Calculated properties

(1 0 0)-oriented NiPd2Zn3 surface (space group P4/mmm, No. 123), terminated by NiPd2 over 3 Zn and, on the other side, terminated by 3 Zn over NiPd2; r2SCAN; surface energy averaged over both terminations: 1.83 J m-2; isotropic part of the mean tensile surface stress: 1.0 N/m
(0 1 0)-oriented Cu2SeSnTe3Zn surface (space group Cm, No. 8), terminated by CuTe over CuTe and, on the other side, terminated by ZnSnTeSe over CuTe; r2SCAN+rVV10; surface energy averaged over both terminations: 0.51 J m-2; isotropic part of the mean tensile surface stress: 0.8 N/m
(0 1 1)-oriented Ir5RhW2 surface (space group Amm2, No. 38), terminated by RhIr over WIr and, on the other side, terminated by 2 Ir over WIr; r2SCAN; surface energy averaged over both terminations: 3.01 J m-2; isotropic part of the mean tensile surface stress: 3.3 N/m
(1 1 0)-oriented CuInS4Ti surface (space group Imma, No. 74), terminated by half a layer of Cu over InTiS4; r2SCAN; surface energy averaged over both terminations: 0.43 J m-2; isotropic part of the mean tensile surface stress: 0.7 N/m
(0 0 1)-oriented Au4Ge4La3 surface (space group Immm, No. 71), terminated by half a layer of La over 2 Au and, on the other side, terminated by half a layer of La over LaGe2; r2SCAN; surface energy averaged over both terminations: 1.15 J m-2; isotropic part of the mean tensile surface stress: 0.8 N/m
Ti2Co6B (space group Fm-3m), (100) surface, ending in half a plane of Co over 2 Ti and, on the other side, ending in half a plane of Co over Co4B; r2SCAN; surface energy averaged over both terminations: 2.88 J m-2; isotropic part of the mean tensile surface stress: 1.8 N/m
Mn3AuN (space group Pm-3m), (111) surface, ending in Mn3Au over N and, on the other side, ending in N over Mn3Au; r2SCAN; surface energy averaged over both terminations: 1.87 J m-2; isotropic part of the mean tensile surface stress: 0.0 N/m
(0 0 1)-oriented As3SbSn2Zn2 surface (space group C2, No. 5), terminated by Sb over Zn and, on the other side, terminated by Zn over As; r2SCAN+rVV10; surface energy averaged over both terminations: 0.82 J m-2; isotropic part of the mean tensile surface stress: 1.4 N/m
FeSi64 (space group P-43m), (100) surface, ending in 8 Si over 8 Si, 8 Si, 8 Si, 8 Si, 8 Si and FeSi8 and, on the other side, ending in 8 Si over FeSi8; r2SCAN; surface energy averaged over both terminations: 1.47 J m-2; isotropic part of the mean tensile surface stress: 0.8 N/m
(0001)-oriented NOZr6 surface (space group R32, No. 155), terminated by O over 3 Zr and O and, on the other side, terminated by 3 Zr over N, 3 Zr and N; r2SCAN; surface energy averaged over both terminations: 1.84 J m-2; isotropic part of the mean tensile surface stress: 0.6 N/m
(0 1 1)-oriented O11Sr4Ti4 surface (space group Amm2, No. 38), terminated by half a layer of O over half a layer of O and Sr2Ti2O2; r2SCAN; surface energy averaged over both terminations: 1.21 J m-2; isotropic part of the mean tensile surface stress: 0.5 N/m
(1 1 0)-oriented CuGe2O7Sr2 surface (space group P-421m, No. 113), terminated by Sr over 2 O and, on the other side, terminated by GeO over 2 O; r2SCAN; surface energy averaged over both terminations: 0.89 J m-2; energy separation of unfilled surface states below the conduction-band bottom: 0.32 eV; isotropic part of the mean tensile surface stress: -0.6 N/m